DFT results

Y2IrAg in Fm-3m / r2SCAN meta-GGA / C11 150 GPa / C12 82.6 GPa / C44 34.6 GPa
MgGa in Cmcm, (110) surface, 11.0 Å film / DFT (PBEsol) / electron work function 3.51 eV